{"formula": "intermetallic Nb₆PdAu", "sg": "No. 65", "xc": "r2SCAN", "maximum ρλ over the transport axes [×10⁻¹⁶ Ω m²]": 10.5}
{"formula": "Hg₂Cd₂S₃Se", "sg": "No. 156", "xc": "PET-OMat-S (machine-learned potential)", "elastic tensor component C44 [GPa]": 14.00, "Poisson's ratio (Hill)": 0.355, "longitudinal sound velocity vl (polycrystalline) [km/s]": 3.402, "transverse wave speed cT in a polycrystalline solid [km/s]": 1.614, "Debye temperature ΘD from the average sound velocity [K]": 179.1}
{"formula": "intermetallic Sc₂Pd₂In", "sg": "No. 71", "xc": "r2SCAN", "spectral extent of optical hyperbolicity [eV]": 0.00, "average interband ε₂ between 800 and 2500 nm": 27}
{"formula": "hexagonal Pt₂Si", "case": "shear strain of +3% between the [11̄00] and [112̄0] directions", "xc": "PBEsol", "calculated E_gap [eV]": 0.00}
{"formula": "SrFeF₅ (strontium iron fluoride)", "sg": "No. 14", "xc": "r2SCAN+U", "Néel transition temperature [K]": 21, "TMF [K]": 138, "θCW [K]": -139}
{"formula": "ilmenite-type ZnTiO₃", "sg": "No. 148", "case": "Nb-for-Ti substitution", "xc": "r2SCAN with HSE06 band edges", "zero-phonon energy for hole capture at a centre of charge 0 [eV]": 3.99, "mean phonon energy ħω for hole capture at q = 0 [meV]": 73, "free-to-bound emission peak (radiative hole capture, initial q = 0) [eV]": 3.32}
{"formula": "intermetallic La₂MgAu₄Sn₃", "sg": "No. 115", "xc": "HSE06", "calculated E_gap [eV]": 0.00}
{"formula": "Dy₂ZnS₄ (dysprosium zinc sulfide)", "sg": "No. 62", "case": "Zn vacancy", "xc": "r2SCAN with HSE06 band edges", "zero-phonon line for electron capture in charge state -1 [eV]": 2.27, "reorganization energy for electron capture by the q = -1 defect [eV]": 0.62, "mean energy of the phonons coupled to electron capture by a center of charge -1 [meV]": 21, "lower limit of the Huang-Rhys parameter for electron capture at q = -1": 30.1, "classical electron capture barrier ΔEb (initial charge -1) [eV]": 1.10, "peak emission energy Eem for electron capture at charge -1 (if radiative) [eV]": 1.65}
{"formula": "intermetallic Pd₅Cu₇", "sg": "No. 12", "case": "Pt-for-Pd substitution (next to 10 Cu and 2 Pd), 6.67% Pt-doped", "xc": "HSE06", "near-Fermi-level density of states (DOS, window half-width ≈ 0.4 eV) [states/eV per atom]": 0.254}
{"formula": "BaIn11Sn", "sg": "C2/m", "xc": "r2SCAN", "minimum In–In interatomic distance [Å]": 3.06, "nearest-neighbour In–Sn distance [Å]": 3.14, "nearest-neighbour Ba–Sn distance [Å]": 3.82}
{"formula": "ScInTe₃ (scandium indium telluride)", "sg": "No. 156", "xc": "HSE06", "magnitude of the HSE06 band gap change under 1% in-plane tensile strain [meV]": 110.3}
{"formula": "InAl₃N₂Sb₂", "sg": "No. 35", "xc": "PET-OMAD-S (machine-learned potential)", "B0 [GPa]": 75}